Simulation summary

Task: estimate the optB88-vdW result for ZnSnO2 in P4mm.
Answer: volume of the unit cell (Z = 1) 68.69 Å³